Calculated properties

Task: estimate the r2SCAN+U result for Ba₂MoO₄ in Immm.
Answer: net magnetic moment 0.00 μB per formula unit

Q: What does DFT-r2SCAN give for Ti₄Fe in I4/mmm?
A: The magnetic moment is 0.00 μB/formula unit.

Q: What does MS2 give for HfNb2MoS2 in P4mm?
A: The magnetic moment is 0.00 μB/formula unit.

Q: What does r2SCAN+U give for NaFe2Mo3O12 in P-1?
A: The magnetic moment is 0.00 μB per formula unit.

Q: What does DFT-PBE give for Ta₄Co₇Si₆ in Im3̄m?
A: The total spin moment per formula unit is 4.53 μB.

Q: What does DFT-r2SCAN give for Sr5Sn2Ge in I4/mcm?
A: The magnetic moment is 0.9 μB/formula unit.

Q: What does DFT-r2SCAN give for MnCo₄Al₃ in Pmmm (remark: the magnetic order is undecided)?
A: The total spin moment is 4.66 μB/formula unit.

Q: What does DFT-r2SCAN give for NdCuO₃ in R3̄c (remark: 4f moments left out)?
A: The net moment per formula unit is 0.00 μB.

Q: What does r2SCAN+rVV10 give for KAgCrO₄ in P6₃?
A: The net magnetisation is 0.00 μB per formula unit.

Q: What does DFT-r2SCAN give for Zr₆SnSi₂ in Pnnm (remark: the magnetic order is undecided)?
A: The net magnetisation is 0.46 μB per formula unit.

Q: What does DFT-r2SCAN give for Ag₂HgSiSe₄ in I4̄?
A: The total magnetic moment is 0.00 μB per formula unit.

Q: What does DFT-r2SCAN give for Na₅VO₄F₂ in P2₁?
A: The total spin moment is 0.00 μB/formula unit.

Q: What does DFT-PBE give for Hf₂GeO₆ in P4₂/mnm?
A: The magnetic moment is 0.00 μB/formula unit.

Task: estimate the DFT-r2SCAN result for AgZn₃InS₅ in P1.
Answer: net magnetic moment 0.00 μB per formula unit

Q: What does DFT-HSE06 give for Zn2Ge2AsP3 in C2?
A: The magnetic moment per formula unit is 0.00 μB.

Task: estimate the DFT-HSE06 result for CaLaMgTaO₆ in Pc.
Answer: magnetic moment per formula unit 0.00 μB

Task: estimate the DFT-r2SCAN result for LuCoC in P42/mmc.
Answer: magnetic moment 0.00 μB/formula unit

Task: estimate the OFR2 result for Y₄Co₃Pt in P4/mmm (remark: another spin order may be lower).
Answer: total spin moment per formula unit 1.74 μB

Task: estimate the revPBE result for EuIrGe₃ in I4mm (remark: in its own antiferromagnetic order).
Answer: net moment 0.00 μB/formula unit

Q: What does DFT-r2SCAN give for Tc₂Al₂Ge in P3̄m1?
A: The magnetic moment per formula unit is 0.98 μB.

Q: What does DFT-r2SCAN give for TaIrSi in Pnma?
A: The magnetic moment per formula unit is 0.00 μB.

Task: estimate the DFT-PBEsol result for Pd₆MnCoPt₂Ni₁₄ in Fmm2 (remark: another spin order may be lower).
Answer: magnetic moment 17.08 μB/formula unit

Q: What does HSEsol give for NbWTiVO8 in Cm (remark: another spin order may be lower)?
A: The net magnetic moment is 1.59 μB per formula unit.

Task: estimate the DFT-PBEsol result for Ti₃N₂ in R3̄c.
Answer: net moment 0.00 μB/formula unit

Task: estimate the PBE+U result for Ba₃Mn₂O₆ in R3̄c (remark: another spin order may be lower).
Answer: net magnetisation 2.00 μB per formula unit

Task: estimate the r2SCAN+rVV10 result for Tl3SI in R3c.
Answer: net magnetic moment 0.00 μB/formula unit

Task: estimate the PBE+U result for Eu₂ReTc₃ in P6₃/mmc (remark: another spin order may be lower).
Answer: total magnetic moment per formula unit 13.88 μB

Task: estimate the r2SCAN+U result for Rb4Cu6O5 in P-62c.
Answer: total magnetic moment per formula unit 0.00 μB

Q: What does HSEsol give for Mg₈TiSn₇As₁₆ in I4̄?
A: The total spin moment is 0.00 μB per formula unit.

Task: estimate the DFT-r2SCAN result for Ba₂Cd₂(PO₄)₂(SeO₃) in P2₁/c.
Answer: total magnetic moment per formula unit 0.00 μB

Task: estimate the r2SCAN+rVV10 result for RhPtAg₂Zn₄ in P4/mmm.
Answer: magnetic moment per formula unit 0.00 μB

Task: estimate the r2SCAN+rVV10 result for Y2Mn3P4 in P21/m.
Answer: net magnetic moment 0.00 μB/formula unit